Calculated properties

| formula | space group | case | theory | remark | result |
|---|---|---|---|---|---|
| AsGa$_3$N$_4$ | R3m | - | GFN1-xTB (tight binding) | - | lowest optical phonon frequency at Γ (imaginary shown as negative) -57.07 1/cm |
| C$_{13}$H$_{13}$N$_3$O$_2$ | P2$_1$ | - | r2SCAN+rVV10 | - | elastic modulus c$_{44}$ 9.4 GPa; elastic modulus c$_{55}$ 5.5 GPa; elastic modulus c$_{66}$ 3.9 GPa; elastic modulus c$_{15}$ 2.2 GPa; elastic modulus c$_{25}$ -0.5 GPa; elastic modulus c$_{35}$ 2.6 GPa |
| IrPdSn$_2$ | Pmc2$_1$ | - | r²SCAN | - | elastic modulus c$_{44}$ 79.2 GPa; elastic modulus c$_{55}$ 91.3 GPa; elastic modulus c$_{66}$ 38.9 GPa |
| Sr2RhZn3Ge4 | P-4m2 | - | r²SCAN | - | modulus of rigidity 28.9 GPa; Young's modulus E 76.4 GPa; Poisson's ratio σ 0.32; ρ 6.39 g/cc; bulk modulus 71.2 GPa; A$_U$ 0.37 |
| Mg$_2$Pt$_3$Al | P$\bar{3}$m1 | - | r²SCAN | - | shortest Mg–Pt bond length 2.65 Å; shortest Pt–Al bond length 2.67 Å |
| Si$_3$Ge(112) [P$\bar{4}$m2] [diamond structure (110)] covered by Pb(100) [Fm$\bar{3}$m], fit 2 | - | - | r2SCAN+rVV10 | - | shortest interfacial contact distance 2.74 Å; interface dipole potential -1.16 eV |
| MgNi$_2$Al | P4/mmm | - | r²SCAN | - | K$_0$ 124 GPa |
| Ca2Au3 | Cmcm | - | r²SCAN | - | L* (CIELAB colour) 76; redness (a*) -5; b* value 9; C* (CIELAB color) 10 |
| Zr$_3$RhO | Cmcm | - | r²SCAN | - | average volume per atom 17 A^3/atom |
| YCu$_2$ScTe$_4$ | P2/m | - | AMSET without the carriers' screening of phonons (r2SCAN's bands fitted to HSE06's, with spin-orbit coupling) | - | Fröhlich scattering fraction for holes in the impurity-free crystal at 300 K 99 %; AMSET peak σS² along the most favorable axis divided by σS² along the least favorable axis at equal p-type doping and 300 K 1.1; doping-optimised p-type AMSET power factor along the most favourable axis at 300 K 8.0 μW/(cm K²); hole conductivity σ$_p$ from AMSET (10¹⁹ holes/cm³, 300 K) 155 S/cm; μ$_h$ (p = 10¹⁹ cm⁻³, 300 K, AMSET) 97 cm²/Vs |
| Ba$_2$Bi$_2$S$_5$ | C2/m | at 300 K | r2SCAN+rVV10 | - | frequency below which phonons contribute 50% of κ$_L$ 34 1/cm; frequency below which phonons contribute 90% of κ$_L$ 156 1/cm |
| Cs2PbCl2Br2 | I4/mmm | - | vdW-DF3-opt1 | - | calculated bandgap energy 2.5 eV |
| YNi$_2$Zn$_3$ | P6/mmm | neutral Zn on the Y site (Zn$_{Y}$), 36-atom cell | r²SCAN | - | density of states within about 0.4 eV of the Fermi energy 0.580 states/eV per atom |
| Hf$_x$Ti$_{1-x}$Se$_2$ (x = 0.741) | P$\bar{3}$m1 | random alloy | r2SCAN+rVV10 | - | ΔH$_f$ -1.5 eV/atom |
| Ti$_3$VCo$_2$ | P4/mmm | - | r²SCAN | - | Co quadrupolar coupling magnitude 18.9 MHz; highest Co NQR frequency 4.05 MHz |
| HfZr2AuN | P4/mmm | - | r²SCAN | - | spectral width of the hyperbolic regime 0.00 eV; mean imaginary part of the interband dielectric function from 800 to 2500 nm 19 |
| Mg$_2$TiO$_4$ (magnesium orthotitanate) | P$\bar{3}$m1 | +4.5% shear strain between [1-100] and [0001] | r2SCAN+D3(BJ)-ATM | - | energy difference ΔE with respect to the unstrained lattice 3.140 meV per atom; τ 2.045 GPa |
| hexagonal Sb$_2$Te | - | +0.75% biaxial strain in the (10-10) plane | OFR2 | - | calculated bandgap energy 0.0 eV |
| BaWTeO$_5$F$_2$ | P2$_1$/c | vacancy on the O sublattice (V$_{O}$), site 4e at 0.29 0.51 0.41 | HSE06 | further charges may be stable | (0/2+) level relative to the valence band maximum 2.61 eV; (0/2+) level's depth below the conduction band minimum 1.92 eV |
| amorphous Y0.7Ba0.3O1.35 on GaN | - | - | r2SCAN with hybrid band edges | a learned potential made the glass | valence band discontinuity (hole barrier) 0.602 eV |
| Zr$_3$PdPt$_2$ZnIn$_2$ | Amm2 | - | r²SCAN | - | mean Bader charge on zirconium atoms 1.70 e; mean Bader charge on palladium atoms -1.18 e; mean Bader charge on platinum atoms -1.95 e; mean Bader charge on zinc atoms -0.06 e; mean Bader charge on indium atoms 0.02 e |
| TaGaAs | P4/nmm | - | r²SCAN | - | ΔH$_f$ -0.4 eV/atom |
| La3SbS2 | Immm | - | r2SCAN+rVV10 | - | centroid of the occupied Sb 5p PDOS (E$_F$ = 0) -2.53 eV; 3p-projected electron count per S site in the occupied bands 4.6; centroid of the occupied S 3p PDOS (E$_F$ = 0) -4.50 eV |
| Mg$_2$TiCo$_5$B$_2$ | P4/mbm | - | r²SCAN | - | Ti 3d partial density of states at the Fermi level per eV per Ti atom 0.32; Co 3d partial density of states at the Fermi level per eV per Co atom 0.41; B 2p partial density of states at the Fermi level per eV per B atom 0.15 |